Calculated properties

We ran GFN1-xTB (tight binding) on SnSi₇C₈ in F-43m, No. 216 and found that its polycrystalline Poisson's ratio ν (Hill average) is 0.236, its Vickers hardness (empirical model) is 19.14 GPa, its longitudinal acoustic velocity (polycrystalline average) is 9.924 km/s, its polycrystalline shear wave velocity is 5.835 km/s and its Debye temperature from elastic wave velocities is 853.8 K. When Ag3Cu in Pmm2 is calculated with PBEsol, the polycrystalline Poisson's ratio ν (Hill average) is 0.375, the longitudinal acoustic velocity (polycrystalline average) is 4.072 km/s, the polycrystalline shear wave velocity is 1.822 km/s and the Debye temperature from elastic wave velocities is 245.6 K. We ran PBEsol on Cu₃PSe₄ in P-43m, No. 215 and found that its polycrystalline Poisson's ratio ν (Hill average) is 0.351, its longitudinal acoustic velocity (polycrystalline average) is 4.405 km/s, its polycrystalline shear wave velocity is 2.108 km/s and its Debye temperature from elastic wave velocities is 259.5 K. When Hf3ZrN in Pm-3m is calculated with HSE06, the polycrystalline Poisson's ratio ν (Hill average) is 0.261, the longitudinal acoustic velocity (polycrystalline average) is 4.779 km/s, the polycrystalline shear wave velocity is 2.719 km/s and the Debye temperature from elastic wave velocities is 340.9 K.